r2SCAN+rVV10 gives Cl6 Cu1 Mg2 in No. 12 an energy above hull of 29 meV/atom, a cohesive energy of 3.46 eV/atom and a density of 2.79 g/cm³.